compound, symmetry, case, method, remark, energy of formation [eV]
Ga3Al3P5As, #3, "neutral As antisite on the P site (site 3 of 3), 24 atoms per supercell, pure elements as reference", r2SCAN, -, 0.2
NiBi2PtO6, #146, "neutral H at an interstitial site, 30 atoms per supercell, pure elements as reference", HSE06, -, 0.6
Nb3W5, #229, "neutral W monovacancy (next to 6 Nb and 2 W), 32-atom simulation cell, Nb-rich chemical potentials", TM, doubtful: it includes the strain energy of another functional's geometry, 3.8
Hg7Se2Te5, Cm, "neutral Hg vacancy (site 7 of 7), 42-atom cell, from the pure elements", LDA, doubtful: it includes the strain energy of another functional's geometry, 2.2
In8P6AsSb, #6, "neutral P monovacancy (site 4 of 6), 32 atoms per supercell, pure elements as reference", r2SCAN+D3(BJ), -, 2.9
Sm2GaTe, #166, "neutral Ga monovacancy, Ga-rich chemical potentials", r2SCAN, -, 1.6
Nb3CrAl2C2, #156, "neutral Al monovacancy (12-fold site), 32 atoms per supercell, pure elements as reference", MS1, doubtful: it includes the strain energy of another functional's geometry, 3.5
Ti3Ir, #71, "neutral Ti antisite on the Ir site, 36-atom simulation cell, Ti-rich chemical potentials", r2SCAN, -, 0.4
Ni5InTe, #123, "neutral Te monovacancy, 28 atoms per supercell, pure elements as reference", PBEsol, -, 3.4
In2SiS3, #2, "neutral S monovacancy, S-rich chemical potentials", r2SCAN+rVV10, -, 2.3
Zn8S5Se2Te, P3m1, "neutral Se vacancy (site 1 of 2), 48-atom cell, from the pure elements", HSE06, doubtful: it includes the strain energy of another functional's geometry, 3.6
VOF3, #14, "neutral F monovacancy, in the fluorine-rich limit, 4e position at fractional coordinates 0.41, 0.61, 0.81", r2SCAN+rVV10, -, 3.7